Simulation summary

Q: What does DFT (r2SCAN) give for AlB2-type YB2?
A: The basal-plane ρλ is 11.23 10⁻¹⁶ Ω m² and the out-of-plane (c-axis) ρλ product is 15.04 10⁻¹⁶ Ω m².

Q: What does DFT (r2SCAN) give for LaSi2Ge2 in P-3m1?
A: The basal-plane ρλ is 11.23 10⁻¹⁶ Ω m², the out-of-plane (c-axis) ρλ product is 14.52 10⁻¹⁶ Ω m², the Poisson's ratio from the Hill-averaged bulk and shear moduli is 0.320, the longitudinal wave velocity of the polycrystalline aggregate is 4.631 km s⁻¹, the speed of sound (shear waves, polycrystal) is 2.383 km s⁻¹ and the Debye characteristic temperature from elastic data is 284.8 K.